{"compound": "orthorhombic Nb2IrCo5", "space_group": "Amm2", "method": "rev-vdW-DF2", "density of electronic states g(E) within roughly 0.2 eV on either side of the Fermi level [states/eV per atom]": 0.909}
{"compound": "hexagonal ZrNbFe3Rh", "space_group": "P-6m2", "method": "r²SCAN", "atomic volume [Å³/atom]": 15}
{"compound": "Mg3ZnInAsSe4", "space_group": "R3m", "method": "r²SCAN", "bulk modulus [GPa]": 53}
{"compound": "trigonal TlHgSbBr6", "space_group": "P312", "method": "r²SCAN", "elastic tensor component C13 [GPa]": 12.18, "elastic tensor component C33 [GPa]": 14.77, "elastic tensor component C44 [GPa]": 4.79, "ν_VRH": 0.380, "polycrystalline longitudinal sound velocity [km/s]": 2.042, "polycrystalline shear wave velocity [km/s]": 0.898}
{"compound": "kagome CsTi3Bi5", "method": "GGA-PBEsol", "electrical resistivity of a square nanowire 8 nm wide at 300 K [micro-ohm cm]": 27.9}
{"compound": "beta-Ca(BH4)2", "space_group": "P4_2/m", "method": "HSE", "computed direct band gap [eV]": 6.75, "computed SOC-corrected band gap [eV]": 6.58}
{"compound": "tetragonal NbV2Sn", "space_group": "P4/mmm", "method": "r²SCAN", "ħω_p [eV]": 3.24, "square root of the mean-square Fermi velocity [×10⁵ m/s]": 2.97, "product of resistivity and mean free path [×10⁻¹⁶ Ω m²]": 14.7, "minimum plasma energy ħω_p [eV]": 3.18, "maximum plasma frequency [eV]": 3.37, "ρ × λ (best axis) [×10⁻¹⁶ Ω m²]": 14.3}
{"compound": "Bi on top of SiO2", "method": "r²SCAN with HSE06 band edges", "remark": "a learned potential made the glass; doubtful", "hole injection barrier [eV]": 5.17}